Calculated properties

| compound | symmetry | functional | result |
|---|---|---|---|
| Li$_3$CeSb$_2$ | P-3m1 | DFT-r2SCAN | rms displacement along one axis at 0 K (Li) 0.097 Å; rms displacement along one axis at 0 K (Ce) 0.037 Å; rms displacement along one axis at 0 K (Sb) 0.039 Å |
| Ca5VO6 | C2/m | r2SCAN+U | rms displacement along one axis at 0 K (Ca) 0.044 Å; rms displacement along one axis at 0 K (V) 0.041 Å; rms displacement along one axis at 0 K (O) 0.056 Å |
| Cs$_3$MnI$_5$ | I4/mcm | r2SCAN+U+rVV10 | rms displacement along one axis at 0 K (Cs) 0.054 Å; rms displacement along one axis at 0 K (Mn) 0.055 Å; rms displacement along one axis at 0 K (I) 0.055 Å |
| Sr$_8$V$_6$O$_{19}$ | C2 | r2SCAN+U | rms displacement along one axis at 0 K (Sr) 0.040 Å; rms displacement along one axis at 0 K (V) 0.036 Å; rms displacement along one axis at 0 K (O) 0.060 Å |
| CdMn3Br8 | R-3m | r2SCAN+U+rVV10 | rms displacement along one axis at 0 K (Cd) 0.047 Å; rms displacement along one axis at 0 K (Mn) 0.054 Å; rms displacement along one axis at 0 K (Br) 0.049 Å |
| Rb2GeF6 | P-3m1 | DFT-r2SCAN | rms displacement along one axis at 0 K (Rb) 0.052 Å; rms displacement along one axis at 0 K (Ge) 0.041 Å; rms displacement along one axis at 0 K (F) 0.068 Å |
| BeTe | F-43m | DFT-r2SCAN | rms displacement along one axis at 0 K (Be) 0.069 Å; rms displacement along one axis at 0 K (Te) 0.036 Å |
| Sc$_3$ZrN$_4$ | Cmmm | DFT-r2SCAN | rms displacement along one axis at 0 K (Sc) 0.038 Å; rms displacement along one axis at 0 K (Zr) 0.031 Å; rms displacement along one axis at 0 K (N) 0.051 Å |
| Rb$_3$Mo$_2$Cl$_9$ | P6$_3$/mmc | r2SCAN+U+rVV10 | rms displacement along one axis at 0 K (Rb) 0.060 Å; rms displacement along one axis at 0 K (Mo) 0.042 Å; rms displacement along one axis at 0 K (Cl) 0.064 Å |
| Sr5NbN5 | Pbcm | DFT-r2SCAN | rms displacement along one axis at 0 K (Sr) 0.041 Å; rms displacement along one axis at 0 K (Nb) 0.033 Å; rms displacement along one axis at 0 K (N) 0.063 Å |
| Cs$_2$LiScCl$_6$ | R-3m | r2SCAN+rVV10 | rms displacement along one axis at 0 K (Cs) 0.049 Å; rms displacement along one axis at 0 K (Li) 0.106 Å; rms displacement along one axis at 0 K (Sc) 0.049 Å; rms displacement along one axis at 0 K (Cl) 0.063 Å |
| Sm$_3$NiAlS$_7$ | P6$_3$ | DFT-r2SCAN | rms displacement along one axis at 0 K (Sm) 0.036 Å; rms displacement along one axis at 0 K (Ni) 0.047 Å; rms displacement along one axis at 0 K (Al) 0.050 Å; rms displacement along one axis at 0 K (S) 0.051 Å |